* TiOsP (P-62m): DFT (r2SCAN) volume of the conventional unit cell (9 atoms) 124.5 Å³, volume per atom 13.83 Å³
* Y5Pd14 (P4/m): DFT (r2SCAN) unit cell volume 339.5 Å³, number of formula units Z 1
* Ag<sub>12</sub>InAu<sub>3</sub> intermetallic (Im-3m, no. 229): DFT (r2SCAN) volume of the unit cell 562.9 Å³, number of formula units Z 2
* CrPdOSe (Pm): DFT-LDA unit cell volume 53.97 Å³, number of formula units Z 1, volume per atom 13.49 Å³
* calcium lanthanum telluride (CaLa<sub>5</sub>Te<sub>8</sub>) (I-4, no. 82): DFT (r2SCAN) cell volume (28 atoms) 915.9 Å³, volume per atom 32.71 Å³
* InGa2N3 (Cmc21): hybrid DFT (HSE06) unit cell volume (Z = 4) 301.7 Å³
* NbPt<sub>2</sub>Al<sub>5</sub> intermetallic (Fmmm, no. 69): MS0 volume of the conventional unit cell (32 atoms) 486.4 Å³
* TiAl<sub>2</sub>Ru<sub>3</sub> intermetallic (P4/mmm, no. 123): MACE-MPA-0 (machine-learned potential) cell volume 83.54 Å³, number of atoms in the cell 6
* aluminum monosulfide (P6<sub>3</sub>/mmc, no. 194): rVV10 cell volume (8 atoms) 177.9 Å³, volume per atom 22.23 Å³
* cubic cesium lead trifluoride: DFT (r2SCAN) cell volume V (5 atoms) 112.8 Å³, volume per atom 22.57 Å³
* Cs<sub>2</sub>HI<sub>3</sub>Cl<sub>2</sub> (C2/m, no. 12): DFT (r2SCAN) unit cell volume (Z = 2) 653.4 Å³, volume per atom 40.84 Å³
* magnesium arsenide (Pn-3m, no. 224): DFT (PBEsol) unit cell volume 234.1 Å³, number of atoms in the cell 10
* rutile-type calcium bromide: DFT (PBE) volume of the conventional unit cell (Z = 2) 207.3 Å³
* Ga3PAsSb (P3m1): DFT (PBEsol) conventional cell volume (6 atoms) 142.2 Å³
* RbBiGeS4 (P21/c): RPBE (remark: it relaxed far from the starting structure) unit cell volume 948.1 Å³, number of atoms in the cell 28
* barium lanthanum manganese sulfide (BaLaMn<sub>2</sub>S<sub>5</sub>) (P4/mmm, no. 123): DFT (PBEsol) conventional cell volume (9 atoms) 192.7 Å³
* Ta3NbMn4Co8Sb8 (C2): DFT (r2SCAN) unit cell volume 821.8 Å³, number of atoms in the cell 48
* Pd2CuSn4 (R-3m): DFT (r2SCAN) cell volume (hexagonal axes, 21 atoms) 436.5 Å³, volume per atom 20.79 Å³
* BaAg<sub>2</sub>SiTe<sub>4</sub> (I-42m, no. 121): r²SCAN+rVV10 cell volume 503.7 Å³, number of formula units Z 2, volume per atom 31.48 Å³
* barium chloride (P-62m, no. 189): DFT (PBEsol) unit cell volume (9 atoms) 252.5 Å³
* iron vanadium oxide (FeV<sub>2</sub>O<sub>4</sub>) (Fd-3m, no. 227): B3LYP cell volume 624.4 Å³, number of formula units Z 8
* LaFCl<sub>2</sub> (R3m, no. 160): vdW-DF2 unit-cell volume (hexagonal axes, Z = 3) 303.7 Å³
* niobium tungsten molybdenum silicide (NbWMoSi<sub>6</sub>) (Fmm2, no. 42): PET-OMAD-S (machine-learned potential) unit cell volume (Z = 4) 492.4 Å³
* Fe<sub>2</sub>Ni<sub>5</sub>Pt<sub>5</sub> intermetallic (C2/m, no. 12): DFT (r2SCAN) cell volume V (24 atoms) 312.2 Å³, volume per atom 13.01 Å³
* In<sub>2</sub>Ga<sub>2</sub>Te<sub>5</sub>S (Cm, no. 8): r²SCAN+D3(BJ) cell volume 612.6 Å³, number of atoms in the cell 20, volume per atom 30.63 Å³
* TiIrZn<sub>2</sub> intermetallic (F-43m, no. 216): DFT-LDA unit cell volume 218.4 Å³, number of atoms in the cell 16
* DyAg4Cd (F-43m): DFT (r2SCAN) unit cell volume 474.2 Å³, number of formula units Z 4
* sodium manganese iron oxide (NaMn<sub>2</sub>FeO<sub>4</sub>) (I-42m, no. 121): r²SCAN+U unit cell volume (16 atoms) 211.2 Å³
* K<sub>2</sub>HI<sub>2</sub>O<sub>6</sub>Cl (Pca2<sub>1</sub>, no. 29): DFT (r2SCAN) conventional cell volume (Z = 4) 848.6 Å³
* Li₂ThI₆ (P3̄1c): r²SCAN+rVV10 unit cell volume 662.4 Å³, number of formula units Z 2
* lanarkite-type dilead molybdate: DFT (r2SCAN) unit-cell volume 560.6 Å³, number of formula units Z 4
* lead copper oxide (PbCu<sub>2</sub>O<sub>2</sub>) (C2/c, no. 15): SCAN conventional cell volume (20 atoms) 297.8 Å³